Simulation summary

Sr2HfTiO6 (space group Amm2) was studied in GGA-PBE (remark: doubtful), where its volume of the conventional unit cell equals 270.9 Å³, its number of formula units Z equals 2 and its volume per atom equals 13.54 Å³.